DFT results

| Formula | Symmetry | System | Functional | Remark | Result |
|---|---|---|---|---|---|
| HfAu$_4$ | I4/m | +1% [001] uniaxial strain | DFT-HSE06 | - | lowest zone-center optical phonon frequency (negative if imaginary) 76.40 cm-1 |
| CrNi$_8$ | I4/mmm | - | PET-OMat-S (machine-learned potential) | - | atomic volume 10.8 Å^3/atom |
| tin monoxide (SnO) | Cmce | - | r2SCAN+SOC | - | thermoelectric power of the undoped crystal at 900 K with density-of-states scattering -800 μV/K |
| CsFeO$_2$ | Cc | - | DFT-HSE06 | - | atomic volume 18.5 Å^3/atom |
| Ca$_2$S | R$\bar{3}$m | - | r2SCAN+rVV10 | - | wavelength of the dip in R(λ) 450 nm; reflectance at the dip minimum 4 % |
| Ti3Al | P63/mmc | - | the RPA on formation and cohesion (on r2SCAN's orbitals) | - | RPA cohesive energy 4.53 eV/atom |
| Mn2NiRh5 | Pbam | - | DFT-r2SCAN | - | V$_{zz}$(Mn) 0.87 ×10²¹ V/m²; asymmetry parameter of the electric field gradient at Mn 0.85; magnitude of e²qQ/h at the Mn site 6.98 MHz; highest Mn NQR frequency 1.89 MHz; V$_{zz}$(Ni) 1.02 ×10²¹ V/m²; asymmetry parameter of the electric field gradient at Ni 0.72 |
| alpha-Al2O3 | R-3c | interstitial Ru | DFT-HSE06 | further charges may be stable | 300 K emission peak width (FWHM) for capture of a VBM hole by the +1 charge state 0.92 eV |
| Al$_4$GeC$_2$ | P3 | - | DFT-r2SCAN | - | density 3.44 g/cm3; decomposition energy (negative if stable) 100 meV atom⁻¹; crystal binding energy relative to isolated atoms 4.83 eV/atom; electronic density of states at the Fermi level N(E$_F$) 0.09 per eV per atom |
| AgCd$_2$GaS$_4$ | I$\bar{4}$2m | missing gallium atom, defect formation energy minimized over growth conditions | r2SCAN with HSE06 band edges | further charges may be stable | formation energy E$_f$ of the defect with charge +3 for a Fermi level at the top of the valence band 1.26 eV; formation energy E$_f$ of the defect with charge +2 for a Fermi level at the top of the valence band 1.47 eV; formation energy E$_f$ of the defect with charge +1 for a Fermi level at the top of the valence band 1.87 eV; formation energy E$_f$ of the defect with charge 0 for a Fermi level at the top of the valence band 2.55 eV; formation energy E$_f$ of the defect with charge -1 for a Fermi level at the top of the valence band 3.60 eV; formation energy E$_f$ of the defect with charge -2 for a Fermi level at the top of the valence band 5.32 eV |
| BaFeIrP$_2$ | I4/mmm | randomly substituted solid solution | DFT-r2SCAN | - | atomic volume 19.3 Å^3/atom |
| RuPt$_2$AgCu$_4$ | R$\bar{3}$m | - | SevenNet-0 (machine-learned potential) | - | lowest zone-center optical phonon frequency (negative if imaginary) 70.15 cm-1 |
| Cs(NH$_3$)$_2$NH$_2$ | C222$_1$ | - | r2SCAN+rVV10 | - | E_above_hull 16 meV atom⁻¹; crystal binding energy relative to isolated atoms 3.21 eV/atom; density 2.33 g/cm3 |
| BaTaSbO$_6$ | P$\bar{3}$1c | free carriers (electrons) | HSE06+SOC | - | highest power factor normalised by the relaxation time at room temperature 9.8 ×10¹⁰ W/(m K² s); highest power factor normalised by the relaxation time at 600 K 19 ×10¹⁰ W/(m K² s); highest power factor normalised by the relaxation time at 900 K 27 ×10¹⁰ W/(m K² s) |
| HfTa$_4$Re$_5$ | P4/mmm | - | Ziman's formula (on r2SCAN's electron-phonon coupling, with PBEsol's spin-orbit correction) | - | temperature coefficient of the phonon-limited resistivity at room temperature 0.366 % per K |
| Gd$_2$RuAl$_3$ | P6$_3$/mmc | - | DFT-r2SCAN | - | net magnetic moment μ 2.46 μB per atom |
| R-3 CaSnO3(0001) on P4/nmm LaOF(001), fit 2 | - | - | r2SCAN+rVV10 with HSE06 band edges | - | VBM of CaSnO$_3$ relative to LaOF -0.758 eV; CBM of CaSnO$_3$ relative to LaOF -2.35 eV |
| LaAuAl | Imm2 | - | DFT-r2SCAN | - | ε$_2$ at 0.5 eV excluding the intraband (Drude) term 55; ε$_2$ at 0.75 eV excluding the intraband (Drude) term 44; ε$_2$ at 1 eV excluding the intraband (Drude) term 30; ε$_2$ at 1.25 eV excluding the intraband (Drude) term 29; ε$_2$ at 1.5 eV excluding the intraband (Drude) term 22; ε$_2$ at 2 eV excluding the intraband (Drude) term 18 |
| cubic Ac(111)/hexagonal Ru(0001) stack | - | - | r2SCAN+rVV10 | - | interfacial work of separation 3.31 J/m2; minimum atom–atom distance between film and substrate 2.76 angstrom; work function difference (Ac minus Ru) -2.01 eV |
| ZnAu$_2$O$_4$ | I4$_1$/amd | - | DFT-r2SCAN | - | enthalpy of formation -0.52 eV/atom |
| Bi(TeO3)F | P21/m | - | DFT-r2SCAN | - | VB1–VB2 splitting 0.00 eV |
| T′-phase praseodymium cuprate | - | - | r2SCAN and HSE06 | - | electronic dielectric constant 4.75; ε$_0$ − ε$_∞$ 11.4; n 2.18; birefringence magnitude 0.268; normal-incidence reflectivity from ε$_∞$ 0.137; electronic polarizability 13.0 Å³ per formula unit |
| TiSi$_2$O$_6$ | C2/c | titanium-on-silicon antisite, defect formation energy minimized over growth conditions | r2SCAN with HSE06 band edges | - | defect formation enthalpy with the Fermi energy at midgap 0.87 eV |
| Sc$_2$ZrFe$_4$Ge$_4$ | Immm | - | DFT-r2SCAN | - | relative change in magnetic moment per unit volumetric strain, (dM/M)/(dV/V) 0.93; B 123 GPa |